Simulation summary

Task: estimate the BSE on r²SCAN result for the barium zinc oxide BaZn2O3 in Cmc21, orthorhombic.
Answer: linear dichroism of the O K edge 1.02 Mb and depth of the O K edge's first peak under the conduction band by the Bethe-Salpeter equation -1.3 eV